DFT results

CoPt<sub>3</sub> in C2/m, No. 12 by mBEEF (remark: doubtful: the run may have ended in a false, metastable or unconverged electronic or spin state) => total magnetic moment 2.83 μB/formula unit